DFT results

At the r2SCAN with HSE06 band edges level, a Fe contact on α-Ga2O3(0001) (remark: this method failed its lab check) shows an n-type Schottky barrier of 1.05 eV and a p-type Schottky barrier of 3.57 eV.

At the r2SCAN+rVV10 with HSE06 band edges level, the RhTe2/1L GeSe junction (remark: this method failed a lab check: a barrier's change between two contacts, against spectra) shows an n-type Schottky barrier of 1.54 eV and a p-type Schottky barrier of 0.334 eV.

According to r2SCAN+rVV10 with HSE06 band edges, monolayer MoS2 on VSe2 (remark: this method failed a lab check: a barrier's change between two contacts, against spectra) has an n-type Schottky barrier of 0.973 eV and a p-type Schottky barrier of 1.10 eV.

At the r2SCAN+rVV10 with HSE06 band edges level, the Zr-terminated orthorhombic perovskite-type SrZrO3(101)–RuAl(110) interface shows an n-type Schottky barrier of 2.30 eV.

At the r2SCAN with HSE06 band edges level, a MoSi2 contact on Si(001), with Er segregated at the interface (remark: this method failed its lab check; 4f levels left out) shows an n-type Schottky barrier of 0.42 eV and a p-type Schottky barrier of 0.70 eV.

At the r2SCAN with HSE06 band edges level, Yb3Ge5 on InGaAs2(001) (remark: this method failed a lab check: a barrier's change between two contacts on one III–V crystal; this method failed a lab check: a barrier's change between two nitrides or other such compounds on Si or Ge) shows an n-type Schottky barrier of -0.48 eV and a p-type Schottky barrier of 0.99 eV.

According to r2SCAN with HSE06 band edges, a Ta3Sb contact on AlGaN2(000-1) (remark: this method failed its lab check) has an n-type Schottky barrier of 1.52 eV and a p-type Schottky barrier of 2.66 eV.

At the r2SCAN+rVV10 with HSE06 band edges level, an A15 W(100)/tetragonal SrO2(001) Schottky contact (remark: this method failed a lab check: a barrier's change between two metals on one substrate) shows an n-type Schottky barrier of 1.78 eV and a p-type Schottky barrier of 2.93 eV.

At the r2SCAN+rVV10 with HSE06 band edges level, a hexagonal NbSe2(0001)/hexagonal CdS(10-10) Schottky contact (remark: this method failed a lab check: a barrier's change between two metals on one substrate) shows an n-type Schottky barrier of 1.26 eV and a p-type Schottky barrier of 0.928 eV.

According to r2SCAN with HSE06 band edges, a TiGa3 contact on GaN(0001) (remark: this method failed its lab check) has an n-type Schottky barrier of 0.32 eV and a p-type Schottky barrier of 2.83 eV.

At the r2SCAN+rVV10 with HSE06 band edges level, monolayer ZrSe3 on ZrC(100) (remark: the sheet didn't stay whole; this method failed a lab check: a barrier's change between two contacts, against spectra) shows an n-type Schottky barrier of 0.723 eV and a p-type Schottky barrier of 0.501 eV.

At the r2SCAN+rVV10 with HSE06 band edges level, the Hf(10-10)/1L BiOI junction (remark: the sheet didn't stay whole; this method failed a lab check: a barrier's change between two contacts, against spectra) shows an n-type Schottky barrier of -0.691 eV and a p-type Schottky barrier of 2.75 eV.

As measured, Au on ZnS has a Schottky barrier for electrons of 2 eV (300 K, vacuum cleaved, photoresponse). According to r2SCAN+rVV10 with HSE06 band edges, Fm-3m Au(111) on F-43m ZnS(111)A (remark: this method failed a lab check: a barrier's change between two metals on one substrate) has an n-type Schottky barrier of 1.94 eV and a p-type Schottky barrier of 1.46 eV.

At the r2SCAN with HSE06 band edges level, a Zr5Ge3 contact on GaAs(001) (remark: this method failed its lab check) shows an n-type Schottky barrier of 0.65 eV and a p-type Schottky barrier of 0.58 eV.

At the r2SCAN with HSE06 band edges level, an Y3Si5 contact on Si(111), with Mg segregated at the interface (remark: this method failed its lab check) shows an n-type Schottky barrier of 0.35 eV and a p-type Schottky barrier of 0.77 eV.

At the r2SCAN+rVV10 with HSE06 band edges level, a cubic ZrRh3(100)/orthorhombic Zn2SnO4(001) [spinel (100)] Schottky contact (remark: this method failed a lab check: a barrier's change between two metals on one substrate) shows an n-type Schottky barrier of -0.07 eV and a p-type Schottky barrier of 2.88 eV.